crystal	symmetry	case	theory	alloy mixing energy E_mix [meV atom⁻¹]	mixing enthalpy interaction parameter [eV per shared site]	D_calc [g/cm3]	relative excess volume V^E/V_Vegard [%]
Ga0.1In0.9TaO4	P2/c, No. 13	random substitutional alloy	r2SCAN meta-GGA	5.2	0.344	8.24	0.0